DFT results

formula & symmetry & method & unit cell volume [Å³] & number of atoms in the cell & volume per atom [Å³] \\
\hline
ScLaPbO4 & I4mm, No. 107 & DFT-PBEsol & 202.8 & 14 & 14.49 \\